Computed values

r2SCAN+U gives Sr6Ni5O15 in R32, rhombohedral (at 300 K) a 50% thermal conductivity accumulation frequency of 55 cm^-1 and a 90% thermal conductivity accumulation frequency of 216 cm^-1.
r2SCAN gives Sn3W(PO4)6 in R3, rhombohedral (at 300 K) a 50% thermal conductivity accumulation frequency of 52 cm^-1.
r2SCAN predicts that NaAg3O2 in Ibam (at 300 K) has a 50% thermal conductivity accumulation frequency of 45 cm^-1 and a 90% thermal conductivity accumulation frequency of 147 cm^-1.
r2SCAN gives BaCu2GeS4 in P3121, trigonal (at 300 K) a 50% thermal conductivity accumulation frequency of 34 cm^-1 and a 90% thermal conductivity accumulation frequency of 56 cm^-1.
r2SCAN predicts that InGaF6 in R-3, rhombohedral (at 300 K) has a 50% thermal conductivity accumulation frequency of 55 cm^-1 and a 90% thermal conductivity accumulation frequency of 156 cm^-1.
r2SCAN+rVV10 gives ZrSe3 in P21/m, monoclinic (at 600 K) a 50% thermal conductivity accumulation frequency of 41 cm^-1 and a 90% thermal conductivity accumulation frequency of 97 cm^-1.
r2SCAN gives Y2O2Se in P-3m1, trigonal (at 300 K) a 50% thermal conductivity accumulation frequency of 95 cm^-1 and a 90% thermal conductivity accumulation frequency of 154 cm^-1.
r2SCAN predicts that Ca2HfO4 in Pbca (at 600 K) has a 50% thermal conductivity accumulation frequency of 67 cm^-1 and a 90% thermal conductivity accumulation frequency of 243 cm^-1.
r2SCAN+U+rVV10 predicts that MnCr2O8 in P-3, trigonal (at 600 K) has a 50% thermal conductivity accumulation frequency of 61 cm^-1 and a 90% thermal conductivity accumulation frequency of 262 cm^-1.
r2SCAN+rVV10 predicts that Cs2PbO2 in P-1, triclinic (at 300 K) has a 50% thermal conductivity accumulation frequency of 21 cm^-1 and a 90% thermal conductivity accumulation frequency of 223 cm^-1.
r2SCAN predicts that RhAsSe in P213, cubic (at 600 K) has a 50% thermal conductivity accumulation frequency of 93 cm^-1 and a 90% thermal conductivity accumulation frequency of 178 cm^-1.
r2SCAN predicts that Cu2(PO4)(OH) in P21/c, monoclinic (at 300 K) has a 50% thermal conductivity accumulation frequency of 53 cm^-1 and a 90% thermal conductivity accumulation frequency of 289 cm^-1.
r2SCAN+rVV10 predicts that RbKCa2Sb2 in P4mm, tetragonal (at 300 K) has a 50% thermal conductivity accumulation frequency of 34 cm^-1 and a 90% thermal conductivity accumulation frequency of 188 cm^-1.
r2SCAN+rVV10 gives SrY2Se4 in Cmcm (at 300 K) a 50% thermal conductivity accumulation frequency of 55 cm^-1 and a 90% thermal conductivity accumulation frequency of 163 cm^-1.
r2SCAN gives Gd2VO4(AsO4) in I-4m2, tetragonal (at 300 K) a 50% thermal conductivity accumulation frequency of 62 cm^-1 and a 90% thermal conductivity accumulation frequency of 139 cm^-1.
r2SCAN gives AuGaS2 in Cc, monoclinic (at 300 K) a 50% thermal conductivity accumulation frequency of 29 cm^-1 and a 90% thermal conductivity accumulation frequency of 91 cm^-1.
r2SCAN predicts that CuRuF6 in P-1, triclinic (at 300 K) has a 50% thermal conductivity accumulation frequency of 61 cm^-1 and a 90% thermal conductivity accumulation frequency of 175 cm^-1.
r2SCAN predicts that Li3AlMo2O6(AsO4)2 in P-1, triclinic (at 300 K) has a 50% thermal conductivity accumulation frequency of 71 cm^-1 and a 90% thermal conductivity accumulation frequency of 396 cm^-1.
r2SCAN+rVV10 gives Sr2CaS3 in P-3m1, trigonal (at 300 K) a 50% thermal conductivity accumulation frequency of 69 cm^-1 and a 90% thermal conductivity accumulation frequency of 159 cm^-1.
r2SCAN gives 2H-YCuO2 in P63/mmc (at 600 K) a 50% thermal conductivity accumulation frequency of 55 cm^-1 and a 90% thermal conductivity accumulation frequency of 157 cm^-1.
r2SCAN gives Ca3SeS2 in P-3m1 (at 600 K) a 50% thermal conductivity accumulation frequency of 91 cm^-1 and a 90% thermal conductivity accumulation frequency of 175 cm^-1.
r2SCAN+U gives MnPtAsO6 in C2/c, monoclinic (at 300 K) a 50% thermal conductivity accumulation frequency of 79 cm^-1 and a 90% thermal conductivity accumulation frequency of 166 cm^-1.
r2SCAN+rVV10 gives CsRbAuSb in P21/m, monoclinic (at 300 K) a 50% thermal conductivity accumulation frequency of 19 cm^-1 and a 90% thermal conductivity accumulation frequency of 60 cm^-1.
r2SCAN+rVV10 predicts that Sc2Te3 in R-3, rhombohedral (at 300 K) has a 50% thermal conductivity accumulation frequency of 39 cm^-1 and a 90% thermal conductivity accumulation frequency of 80 cm^-1.